Calculations on Sr2NiPt5Ga8 in I4/mmm (close pair) with r²SCAN+rVV10 yield an interaction energy of the pair (negative for attraction) of 0.224 eV.